DFT results

formula	space group	functional	remark	result
tetragonal LiMn4N4	I4/m	DFT-r2SCAN	-	conventional cell volume 187.7 Å³; number of atoms in the cell 18
hexagonal LiAuGe2	P-6m2	DFT-HSE06	-	unit cell volume (4 atoms) 136.5 Å³
monoclinic NiGa2S4	C2/m	rVV10	-	volume of the conventional unit cell 281.7 Å³; number of atoms in the cell 14
tetragonal LuAu2B2C	I4/mmm	PET-OMat-S (machine-learned potential)	-	unit cell volume (12 atoms) 164.4 Å³
orthorhombic TaMoZnPt	Pmmm	MS-PBEl	-	cell volume V (Z = 1) 61.21 Å³
InAlN2	Pmc21	DFT-PBE	-	unit cell volume 104.8 Å³; number of atoms in the cell 8; volume per atom 13.10 Å³
tetragonal BiOBr	P4/nmm	DFT (LDA)	-	cell volume 118.9 Å³; number of formula units Z 2; volume per atom 19.81 Å³
monoclinic Cd4MgS3Se2	Cm	DFT-HSE06	-	volume of the conventional unit cell 526.2 Å³; number of formula units Z 2; volume per atom 26.31 Å³
MgSn3Sb3As	P4mm	DFT-r2SCAN	-	volume of the conventional unit cell 228.5 Å³; number of formula units Z 1
tetragonal Li2HgBr2	I4/mmm	r2SCAN+rVV10	-	cell volume (Z = 2) 239.0 Å³
tetragonal Sc5HfCu4	P4/mmm	DFT-PBEsol	-	volume of the conventional unit cell (Z = 1) 176.5 Å³; volume per atom 17.65 Å³
α-Mg2C3	-	DFT (LDA)	-	unit cell volume 121.0 Å³; number of formula units Z 2
BaSnF4	P4/nmm	PBEsol+D3	-	unit cell volume (12 atoms) 199.1 Å³
cubic ScZrRhCu	F-43m	DFT-PBEsol	-	unit cell volume (Z = 4) 268.1 Å³
cubic LiAuAgAl	F-43m	PBE+D3(BJ)	-	cell volume 247.3 Å³; number of formula units Z 4; volume per atom 15.45 Å³
monoclinic C6H6Cl2N2Pt	P21/c	r2SCAN+rVV10	-	unit cell volume (Z = 4) 801.0 Å³
monoclinic SrSb3	C2/m	DFT-PBEsol	-	unit cell volume (Z = 4) 515.6 Å³
orthorhombic Zn2SeIBr	C222	HSE06+D3	-	unit cell volume 558.4 Å³; number of atoms in the cell 20
triclinic Ba4As9P3	P1	DFT-r2SCAN	-	unit cell volume 450.4 Å³; number of atoms in the cell 16; volume per atom 28.15 Å³
monoclinic Rb2Na2Pb4Sb3As	Cm	DFT-r2SCAN	-	cell volume V (24 atoms) 854.4 Å³; volume per atom 35.60 Å³
W2VMo3Cr2	I4mm	DFT-PBEsol	-	cell volume 225.9 Å³; number of formula units Z 2
rhombohedral MnS	R-3m	SevenNet-0 (machine-learned potential)	-	cell volume (hexagonal axes) 101.1 Å³; number of atoms in the cell 6; volume per atom 16.84 Å³
tetragonal MnV2Co4Ga	I4mm	DFT-PBEsol	doubtful: it relaxed to a cell whose proportions differ from the given one's by over 8%	cell volume 182.8 Å³; number of atoms in the cell 16
orthorhombic Cs2ZnCl3F2	Amm2	DFT-PBEsol	-	unit-cell volume 417.7 Å³; number of formula units Z 2